First-principles data

1. CaCu₃Ga₂Ru₂O₁₂ (C2/m): r²SCAN magnetic moment 0.1 μ_B/atom
2. NdIrSb (I4₁md), external pressure of 3 GPa: HSE06 magnetic moment 1.1 μ_B/atom